Computed values

Crystal & Space group & Case & Functional & Remark & Result \\
\hline
O in Ag at 850 K & - & - & r2SCAN & - & segregation free energy at grain boundaries (ΔF$_{seg}$) -0.281 eV; most negative segregation energy -0.703 eV; solute relaxation volume 13.2 Å3 \\
CoRuLaSi$_{2}$ & I$\bar{4}$m2 & - & LDA & - & DOS within ~0.2 eV of E$_{F}$ 0.531 states/eV per atom \\
Mn$_{3}$NiAc$_{4}$O$_{12}$ & C2/m & - & r2SCAN+U & - & ΔE$_{f}$ -2.9 eV atom⁻¹ \\
AgCuBa & P$\bar{6}$m2 & - & r2SCAN & - & perceptual lightness L* 78; CIELAB a* 2; CIELAB b* 8; C* 8 \\
skutterudite iridium triphosphide & - & - & r2SCAN+SOC & The undoped crystal's own electrons and holes change the coefficient by 10 μV/K or more up to 10¹⁸ per cm³ at 600 K and up to 10¹⁹ at 900 K, and the second set's often at heavier doping and lower temperature too. Those values hang on the gap, and on giving electrons and holes the same relaxation time. r2SCAN usually makes a gap too narrow. HSE06 gives these bands a gap of 0.78 eV & intrinsic carrier concentration at 300 K 1.4e+16 cm^-3; intrinsic carrier concentration at 600 K 1.4e+18 cm^-3; intrinsic carrier concentration at 900 K 7.9e+18 cm^-3 \\
HgZnSe (37.1% Hg) & F$\bar{4}$3m & random alloy & HSE06 & - & calculated band gap 1.3 eV \\
interface of β-(In$_{0.125}$Ga$_{0.875}$)$_{2}$O$_{3}$ with β-(Al$_{0.125}$Ga$_{0.875}$)$_{2}$O$_{3}$, pseudomorphic on β-Ga$_{2}$O$_{3}$(001) & - & - & a dielectric-dependent hybrid+SOC & this method failed a lab check: barrier for holes & hole barrier from β-(In0.125Ga0.875)2O3 into β-(Al0.125Ga0.875)2O3 0.007 eV \\
NpAg$_{2}$K$_{2}$Se$_{4}$ & C2/m & - & r2SCAN+rVV10 & - & Np spin moment magnitude (with SOC) 2.93 Bohr magnetons \\
Mg$_{6}$SeS$_{5}$ & C2/m & S interstitial, optimal growth conditions for forming the defect & r2SCAN with HSE06 band edges & further charges may be stable & formation energy in the 0 charge state with the Fermi level at the valence band maximum 2.55 eV; formation energy in the -2 charge state with the Fermi level at the valence band maximum 9.71 eV \\
Zr$_{8}$C$_{3}$N$_{3}$S$_{2}$ & P$\bar{3}$m1 & - & r2SCAN & - & DOS at the Fermi level 0.27 per eV per atom \\
Mo$_{2}$VNb & Fm$\bar{3}$m & - & r2SCAN & - & plasma frequency 7.80 eV; root-mean-square Fermi velocity 7.79 ×10⁵ m/s; ρλ 6.53 ×10⁻¹⁶ Ω m² \\
Sb$_{4}$As$_{2}$Te$_{3}$ & P$\bar{3}$m1 & - & r2SCAN+rVV10 & - & ρ 6.37 g/cm3; energy above the convex hull of competing phases 13 meV/atom; cohesive energy 2.82 eV atom⁻¹; density of states at the Fermi level 0.05 per eV per atom \\
La$_{2}$Ba$_{2}$O$_{5}$ & Pnma & holes & HSE06+SOC & - & peak thermoelectric power factor per relaxation time at 300 K 27 ×10¹⁰ W/(m K² s); peak thermoelectric power factor per relaxation time at 600 K 44 ×10¹⁰ W/(m K² s); peak thermoelectric power factor per relaxation time at 900 K 51 ×10¹⁰ W/(m K² s) \\
TiCoPt2 & P4/mmm & - & r2SCAN & - & bulk modulus K 228 GPa \\
Al$_{2}$InN$_{3}$ & P3m1 & - & HSE06 & - & calculated band gap 2.3 eV \\
ordered Pt$_{3}$In$_{0.75}$Ga$_{0.25}$ & P4/mmm & - & r2SCAN & - & mean imaginary part of the interband dielectric function from 800 to 2500 nm 27 \\
AuCo$_{5}$S$_{8}$ & F$\bar{4}$3m & - & r2SCAN & - & nearest-neighbour Co–S distance 2.23 Å; nearest-neighbour Au–S distance 2.36 Å \\
ordered Mg$_{0.5}$Cd$_{0.5}$CoNiIn & P$\bar{4}$m2 & at 8 GPa & PBEsol & - & a-axis length 4.152 Å; unit-cell parameter c 6.276 Å; ρ 9.235 g/cm3; average nearest-neighbor distance 2.592 Å; shortest Ni–neighbor distance in the first coordination shell 2.582 Å; d$_{max}$ from Ni to its first coordination shell 2.622 Å \\
Fe$_{3}$MnAs$_{4}$ & Pm & - & r2SCAN & - & 4p orbital population per As atom (occupied states) 3.7; occupied As 4p band center relative to the Fermi level -4.21 eV \\
plutonium trichloride & - & sheet & PBEsol+U & - & largest single-site spin moment (m$_{max}$) 5.089 Bohr magnetons \\
CaMgAgY & F-43m & +1.2% uniaxial strain along [110] & PET-OMat-S (machine-learned potential) & without LO-TO splitting & highest-frequency Γ mode without LO–TO splitting 218 cm⁻¹ \\
Ni(NO3)2·2H2O & P21/c & - & r2SCAN+U+rVV10 & - & electron effective mass at 10° from the a axis 3.7 m_e; electron mass 10° off the ab-plane normal 9.0 m_e; electron effective mass along the b axis 13 m_e \\
In$_{2}$Ni$_{8}$Sb & C2/m & 121Sb Mössbauer spectrum & r2SCAN & - & δ$_{IS}$ (Sb, rel. to InSb) 3.37 mm/s; Sb quadrupole coupling constant 2.17 mm/s; electric field gradient (EFG) V$_{zz}$ at antimony nuclei -4.95 ×10²¹ V/m²; η of the EFG at Sb 0.42 \\
Hf$_{15}$BaO$_{31}$ & P1 & - & r2SCAN & - & mean atoms-in-molecules (AIM) basin volume for Ba 21.9 Å3; mean atoms-in-molecules (AIM) basin volume for Hf 10.0 Å3; mean atoms-in-molecules (AIM) basin volume for O 12.7 Å3 \\